DFT results

* AgTl3Na2Br6 (space group C2/m): r²SCAN+rVV10 volume of the conventional unit cell (Z = 2) 716.2 Å³, volume per atom 29.84 Å³
* HfIn2Br6 (space group R-3): r²SCAN+rVV10 volume of the conventional unit cell (hexagonal axes, 27 atoms) 851.3 Å³
* SbGa3P4 (space group P3m1): PBEsol volume of the conventional unit cell (Z = 1) 178.3 Å³
* Zn2CaO3 (space group Pmn2_1): r2SCAN volume of the conventional unit cell 601.9 Å³, number of atoms in the cell 48
* In3PdNi2 (space group Cmmm): r2SCAN volume of the conventional unit cell (12 atoms) 218.5 Å³
* Sn2Pb3SeTe4 (space group I4mm): r2SCAN volume of the conventional unit cell 661.3 Å³, number of formula units Z 2
* CoRu3Ni2Si3 (space group I-4m2): PBEsol volume of the conventional unit cell (Z = 2) 242.7 Å³
* GeSi2C2Sn (space group I-4m2): AM05 volume of the conventional unit cell 184.3 Å³, number of formula units Z 2, volume per atom 15.36 Å³
* Zn2CuMg (space group I4/mmm): LDA volume of the conventional unit cell (8 atoms) 108.7 Å³, volume per atom 13.58 Å³
* WGeSi (space group C2/m): PET-OMAD-S (machine-learned potential) volume of the conventional unit cell 169.8 Å³, number of atoms in the cell 12, volume per atom 14.15 Å³
* UY2K2Se6 (space group C2/m): r²SCAN+rVV10 volume of the conventional unit cell (22 atoms) 686.0 Å³
* PdTe5Se3 (space group P3m1): r²SCAN+rVV10 volume of the conventional unit cell 244.3 Å³, number of atoms in the cell 9
* O (space group Cmcm): LDA volume of the conventional unit cell 82.74 Å³, number of atoms in the cell 8, volume per atom 10.34 Å³
* Al4Ru5Zr (space group P4/mmm): r2SCAN volume of the conventional unit cell 141.1 Å³, number of atoms in the cell 10
* rock salt CsBr: r²SCAN+rVV10 volume of the conventional unit cell (8 atoms) 376.8 Å³
* TiO2 (space group Pnma): LDA volume of the conventional unit cell (12 atoms) 193.5 Å³, volume per atom 16.12 Å³